{"formula": "TiPd3Zn2", "sg": "P-3m1", "case": "double counting: fixed, bands: r2scan, kelvin: 600", "xc": "r2SCAN+DMFT at 600 K with a fixed double counting", "magnetic-ion contribution to the states at the poorer edge of the DMFT gap (0 if there is no gap or a wide band sets it) [%]": 0.00}
{"formula": "Fe2Ti4N3", "sg": "P4/mmm", "case": "double counting: fixed, bands: r2scan, kelvin: 600", "xc": "r2SCAN+DMFT at 600 K with a fixed double counting", "magnetic-ion contribution to the states at the poorer edge of the DMFT gap (0 if there is no gap or a wide band sets it) [%]": 0.00}
{"formula": "Na2Mn(SeO4)2·2H2O", "sg": "P21/c", "xc": "PBEsol+DMFT at 600 K", "magnetic-ion contribution to the states at the poorer edge of the DMFT gap (0 if there is no gap or a wide band sets it) [%]": 5}
{"formula": "LuFe4Al8", "sg": "I4/mmm", "case": "u: 6.1, double counting: fixed, bands: pbesol, kelvin: 600", "xc": "PBEsol+DMFT at 600 K with U = 6.1 eV and a fixed double counting", "magnetic-ion contribution to the states at the poorer edge of the DMFT gap (0 if there is no gap or a wide band sets it) [%]": 0.00}
{"formula": "Co6IrPd", "sg": "Fm-3m", "case": "double counting: fixed, bands: pbesol, kelvin: 600", "xc": "PBEsol+DMFT at 600 K with a fixed double counting", "magnetic-ion contribution to the states at the poorer edge of the DMFT gap (0 if there is no gap or a wide band sets it) [%]": 0.00}
{"formula": "NiPd3Cu2", "sg": "P4/mmm", "case": "double counting: fixed, bands: pbesol, kelvin: 600", "xc": "PBEsol+DMFT at 600 K with a fixed double counting", "magnetic-ion contribution to the states at the poorer edge of the DMFT gap (0 if there is no gap or a wide band sets it) [%]": 0.00}
{"formula": "LiCa2NiN2", "sg": "P42/mnm", "case": "double counting: fixed, bands: r2scan, kelvin: 600", "xc": "r2SCAN+DMFT at 600 K with a fixed double counting", "magnetic-ion contribution to the states at the poorer edge of the DMFT gap (0 if there is no gap or a wide band sets it) [%]": 47}
{"formula": "ScFe4Si2", "sg": "Pnnm", "case": "double counting: fixed, bands: r2scan, kelvin: 600", "xc": "r2SCAN+DMFT at 600 K with a fixed double counting", "magnetic-ion contribution to the states at the poorer edge of the DMFT gap (0 if there is no gap or a wide band sets it) [%]": 0.00}
{"formula": "FeCoNi2B2", "sg": "P-42m", "case": "double counting: fixed, bands: r2scan, kelvin: 600", "xc": "r2SCAN+DMFT at 600 K with a fixed double counting", "magnetic-ion contribution to the states at the poorer edge of the DMFT gap (0 if there is no gap or a wide band sets it) [%]": 0.00}
{"formula": "Mn9FeZnAl4B10", "sg": "Amm2", "case": "double counting: fixed, bands: r2scan, kelvin: 600", "xc": "r2SCAN+DMFT at 600 K with a fixed double counting", "magnetic-ion contribution to the states at the poorer edge of the DMFT gap (0 if there is no gap or a wide band sets it) [%]": 0.00}
{"formula": "Sr2CoRh2", "sg": "P-3m1", "case": "double counting: fixed, bands: pbesol, kelvin: 600", "xc": "PBEsol+DMFT at 600 K with a fixed double counting", "magnetic-ion contribution to the states at the poorer edge of the DMFT gap (0 if there is no gap or a wide band sets it) [%]": 0.00}
{"formula": "LiMn4N4", "sg": "I4/m", "case": "u: 5.8, double counting: following, bands: r2scan, kelvin: 600", "xc": "r2SCAN+DMFT at 600 K with U = 5.8 eV", "magnetic-ion contribution to the states at the poorer edge of the DMFT gap (0 if there is no gap or a wide band sets it) [%]": 0.00}
{"formula": "MnGaSi", "sg": "P4/nmm", "case": "double counting: fixed, bands: pbesol, kelvin: 600", "xc": "PBEsol+DMFT at 600 K with a fixed double counting", "magnetic-ion contribution to the states at the poorer edge of the DMFT gap (0 if there is no gap or a wide band sets it) [%]": 0.00, "site-averaged persistent magnetic moment μ_Mn in DMFT [Bohr magnetons]": 1.83}
{"formula": "Fe2B3", "sg": "Cmcm", "case": "u: 7.4, double counting: fixed, bands: pbesol, kelvin: 600", "xc": "PBEsol+DMFT at 600 K with U = 7.4 eV and a fixed double counting", "magnetic-ion contribution to the states at the poorer edge of the DMFT gap (0 if there is no gap or a wide band sets it) [%]": 0.00}
{"formula": "Fe4AlGe", "sg": "C2/m", "xc": "r2SCAN+DMFT at 600 K with a fixed double counting", "magnetic-ion contribution to the states at the poorer edge of the DMFT gap (0 if there is no gap or a wide band sets it) [%]": 0.00}
{"formula": "BaCu3O4", "sg": "Cmmm", "case": "double counting: fixed, bands: r2scan, kelvin: 600", "xc": "r2SCAN+DMFT at 600 K with a fixed double counting", "magnetic-ion contribution to the states at the poorer edge of the DMFT gap (0 if there is no gap or a wide band sets it) [%]": 0.00}